DFT results

Task: estimate the rVV10 result for an atomically thin sheet of MoO3-II [P21/m, No. 11] (N = 3 layers).
Answer: energy of cleavage 0.44 J/m^2

Task: estimate the DFT (PBEsol) result for MgGeN2 [R-3m, No. 166] (+3% (0001) biaxial strain, out-of-plane dimension fixed).
Answer: orientationally averaged effective hole mass (harmonic average) 0.527 m₀, total energy per atom referenced to zero strain 27.70 meV/atom and average in-plane stress (σxx + σyy)/2 (tensile > 0) 14.63 GPa